DFT results

Calculations on MgZn3S2Te2 (space group No. 38) with SCAN+rVV10 yield a cell volume V of 388.2 Å³ and a number of formula units Z of 2.
Calculations on CdGaSbS (space group No. 160) with r2SCAN yield a unit cell volume (hexagonal axes) of 325.9 Å³ and a number of formula units Z of 3.
With r2SCAN, we obtain for CuZr2MoN4 (space group P-1) a unit-cell volume of 791.0 Å³ and a number of formula units Z of 8.
With MACE-MPA-0 (machine-learned potential), we obtain for TaNb2N3 (space group No. 186) a volume of the conventional unit cell (12 atoms) of 154.1 Å³.
With r2SCAN, we obtain for HfZrC (space group R3m) a unit-cell volume (hexagonal axes) of 151.4 Å³ and a number of formula units Z of 3.
Calculations on Sb8Te3Se2S7 (space group No. 6) with PBE+D3(BJ) yield a conventional cell volume (20 atoms) of 521.5 Å³.
Calculations on NbSe2Br2 (space group No. 12) with r²SCAN+rVV10 yield a cell volume V (20 atoms) of 515.0 Å³ and a volume per atom of 25.75 Å³.
With r2SCAN, we obtain for HfNbB4 (space group No. 71) a volume of the unit cell of 114.5 Å³ and a number of atoms in the cell of 12.
Calculations on beta-tin Si (space group No. 141) with LDA yield a volume of the conventional unit cell (4 atoms) of 59.49 Å³ and a volume per atom of 14.87 Å³.
Calculations on Zr5Ru3 (space group No. 123) with HSE06 yield a unit-cell volume of 147.7 Å³, a number of atoms in the cell of 8 and a volume per atom of 18.46 Å³.
With r2SCAN, we obtain for SiONH (space group No. 33) a unit cell volume of 174.2 Å³ and a number of atoms in the cell of 16.
With HISS, we obtain for YCoIn2 (space group No. 63) a unit cell volume of 323.2 Å³ and a number of formula units Z of 4.
With r2SCAN, we obtain for Fe3GaAl2 (space group No. 47) a volume of the unit cell of 75.78 Å³, a number of formula units Z of 1 and a volume per atom of 12.63 Å³.
Calculations on K3ReCl2F6 (space group No. 12) with r2SCAN yield a cell volume V (Z = 2) of 478.3 Å³.
Calculations on V6CrMo4In (space group No. 44) with r2SCAN yield a conventional cell volume of 344.7 Å³ and a number of formula units Z of 2.
Calculations on Ti4CrC5 (space group No. 87) with r2SCAN yield a unit cell volume (Z = 2) of 197.0 Å³.